Calculated properties

Ba2MgWO6(110) [Fm-3m] covered by Ge(110) [Fd-3m], coincidence cell 2 | r2SCAN+rVV10 | work of separation: 1.15 J/m2 | smallest cross-interface atomic separation: 1.95 Å | interface dipole Δ: 1.84 eV
TiICl2 [P-1] | HSE06 | largest unsigned sphere-projected magnetic moment among titanium sites: 0.83 μ_B
AgNbBr6 [R-3] | r2SCAN+rVV10 | EFG tensor eigenvalue Vzz for Br: 20.0 ×10²¹ V/m² | asymmetry parameter η of the Br EFG tensor: 0.33 | modulus of the bromine nuclear quadrupole coupling e²Qq/h: 149 MHz | highest nuclear quadrupole resonance frequency of bromine: 75.9 MHz
K3Mn2O8 [C2/m] | r2SCAN+U | fractional change in magnetic moment per fractional change in volume: 0.12
PtCu2Zn3 [P-3m1] | r²SCAN | dNN(Cu–Zn): 2.51 Å | dNN(Pt–Zn): 2.58 Å
1T-VS2 [P-3m1], +3.38% shear, axes [11-20] and [0001] | LDA | softest optical mode frequency at q = 0 (negative if unstable): 265.9 cm⁻¹
double perovskite NaNd2IrO6 | r²SCAN | vibrational contribution to the free energy at 50 K: 59 meV per atom | vibrational contribution to the free energy at 100 K: 57 meV per atom | vibrational contribution to the free energy at 200 K: 46 meV per atom | vibrational contribution to the free energy at 298 K: 27 meV per atom | vibrational contribution to the free energy at 600 K: -68 meV per atom | vibrational contribution to the free energy at 1000 K: -251 meV per atom
(110)-oriented Ag2Al2TeS3 surface [C2], terminated by Ag over S, from the bulk band edges | r²SCAN | surface EA: 3.96 eV
SrPdPtAl2 [P4/nmm] | r²SCAN | mean atomic volume: 19.8 A^3/atom
Mg3CuSn [Pmma] | r²SCAN | occupation n_3d per Cu atom: 9.9 | mean energy of the filled copper 3d states measured from the Fermi level: -3.30 eV | occupation n_5s per Sn atom: 1.8 | mean energy of the filled tin 5s states measured from the Fermi level: -7.42 eV | occupation n_5p per Sn atom: 3.7 | mean energy of the filled tin 5p states measured from the Fermi level: -3.07 eV
C14H26N2O10 [P1] | r2SCAN+rVV10 | linear pressure coefficient of Eg: -110 meV/GPa | calculated hydrostatic deformation potential of the gap (dE_g/dlnV): 1.78 eV | calculated volume deformation potential of the minimum direct band gap: 1.47 eV | hydrostatic bulk modulus: 16.3 GPa
Mg2Zr2C [R-3m] | r²SCAN | EFG tensor eigenvalue Vzz for Mg: -1.06 ×10²¹ V/m² | asymmetry parameter η of the Mg EFG tensor: 0.00 | modulus of the magnesium nuclear quadrupole coupling e²Qq/h: 5.12 MHz | highest nuclear quadrupole resonance frequency of magnesium: 1.54 MHz | EFG tensor eigenvalue Vzz for Zr: 6.39 ×10²¹ V/m² | asymmetry parameter η of the Zr EFG tensor: 0.00
Hf2ZrC2 [C2/m] | Meep, on r2SCAN | extinction ratio of the wire grid at 248 nm: 32.5 dB | wire-grid polarizer transmittance at 248 nm: 44 %
I4/mmm Mn2Au(001) on P-4m2 CdZnTe2(100) [zincblende (110)] | r2SCAN+rVV10 with HSE06 band edges (remark: this method failed a lab check: a barrier's change between two metals on one substrate) | barrier height ΦBn: 0.195 eV | barrier height ΦBp: 1.33 eV
CaLaPt4 [F-43m] | MACE-MPA-0 (machine-learned potential) | B0: 131 GPa
Ta3SiN4 [Pm-3m] | r²SCAN | reflectivity for light of wavelength 450 nm: 63 % | reflectivity for light of wavelength 550 nm: 70 % | reflectivity for light of wavelength 633 nm: 73 % | reflectivity for light of wavelength 650 nm: 73 %